Calculated properties

Cu₄Au₃Si [P4/mmm, #123], P = 9 GPa
functional: r²SCAN
N(E) within ~0.2 eV of EF: 0.274 states/eV per atom

Pt3V2Se8 [Pbam]
functional: r2SCAN shifted to the HSE06 gap
na(589 nm): 4.19
refractive index at 589 nm for light polarized along b: 3.75
refractive index nc at 589 nm: 4.59

Al₂CuSc₃(101) surface [P4/mmm, #123], 9.2 Å slab
functional: GGA-PBEsol
γ_surf: 1.7 J m-2

Pt₂Li₅H₉ [I4/mcm, #140], p-type conduction
functional: HSE06 + spin-orbit coupling
thermoelectric power at 600 K and a carrier density of 1e+18 cm⁻³: 628 μV K⁻¹
thermoelectric power at 600 K and a carrier density of 1e+19 cm⁻³: 436 μV K⁻¹
thermoelectric power at 600 K and a carrier density of 1e+20 cm⁻³: 239 μV K⁻¹
thermoelectric power at 600 K and a carrier density of 1e+21 cm⁻³: 68 μV K⁻¹

LaRa₂SbO₆ [R3̄, #148], +0.75% uniaxial strain parallel to [112̄0]
functional: GGA-PBEsol
ε(0): 26

film of VRh₃ (100) [Pm3̄m] on MgGeAs₂ (001) [I4̄2d]
functional: r2SCAN+rVV10
minimum interfacial distance: 2.45 Å
interfacial dipole shift: 0.46 eV

WMoSeS3 [P3m1]
functional: r2SCAN+rVV10
mean force-constant self-term for W: 430 N/m
mean force-constant self-term for Mo: 399 N/m
mean force-constant self-term for Se: 204 N/m
mean force-constant self-term for S: 216 N/m

Np₂CeBa₃O₉ [P3̄m1, #164]
functional: r²SCAN
energy above the convex hull: 40 meV atom⁻¹
E_coh per atom: 6.35 eV/atom
density: 7.42 g/cm^3
formation energy with SOC: -3.379 eV/atom

YAgCs₂F₆ [Fm3̄m, #225]
functional: r²SCAN
formation energy from the elements: -3.2 eV/atom

Sc11Nb3O24 [P1], Mg on Sc's site, site 1a at 0.3 0.64 0.83
functional: HSE
(+/−) CTL above the VBM: 0.94 eV
(+/−) CTL below the CBM: 3.58 eV

BeCd₃S₄ [I4̄2m, #121], nitrogen at the sulfur position, under the most favorable growth conditions for the defect
functional: r2SCAN with HSE06 band edges
midgap formation energy: 2.86 eV

Sc₄CaO₆ [Cmcm, #63]
functional: r²SCAN
visible transmittance T_vis at a film thickness of 10 nm: 89 %
bandwidth of hyperbolic dispersion: 0.69 eV
average imaginary part of the interband relative permittivity (800–2500 nm): 8.2

Pd₂V₃ [I4/mmm, #139]
functional: vdW-DF3-opt1
formation energy from the elements: -0.2 eV/atom

ZnFeY₂C [P4/mmm, #123]
functional: r²SCAN
modulus of rigidity: 57.9 GPa
Young's modulus: 144 GPa
Poisson ratio: 0.25
density: 5.62 g/cm^3
bulk modulus: 94.4 GPa
A^U: 0.95

Cu₈Fe₂O₂₁P₄ [C2, #5]
functional: r2SCAN+U
incompressibility: 105 GPa

La₈GeSe₃S₄ [R3̄m, #166]
functional: r2SCAN+rVV10
imaginary part of the interband dielectric function at 0.5 eV: 53
imaginary part of the interband dielectric function at 0.75 eV: 12
imaginary part of the interband dielectric function at 1 eV: 5.1
imaginary part of the interband dielectric function at 1.25 eV: 3.1
imaginary part of the interband dielectric function at 1.5 eV: 3.0
imaginary part of the interband dielectric function at 2 eV: 4.4